Task: estimate the r2SCAN result for KNa2As (space group Fm-3m).
Answer: volumetric mass density 2.70 g/cm^3 and E$_{coh}$ per atom 1.98 eV per atom

Q: What does r2SCAN give for SrPdGe3 (space group I4mm)?
A: The volumetric mass density is 6.62 g/cm^3, the formation energy with respect to competing phases is -14 meV atom⁻¹, the E$_{coh}$ per atom is 4.07 eV per atom and the N(E$_F$) is 0.34 per eV per atom.

Q: What does r2SCAN give for Cu$_3$Ba$_4$TlO$_8$ (space group I4/mmm)?
A: The volumetric mass density is 6.68 g/cm^3 and the E$_{coh}$ per atom is 4.59 eV per atom.

Q: What does r2SCAN give for PdIrTh (space group I4/mmm)?
A: The volumetric mass density is 14.54 g/cm^3, the E$_{coh}$ per atom is 6.66 eV per atom and the N(E$_F$) is 0.328 per eV per atom.